At the r²SCAN level, rhombohedral Co3NiSi4 (R3) shows a volume of the unit cell (hexagonal axes, 24 atoms) of 255.4 Å³ and a volume per atom of 10.64 Å³.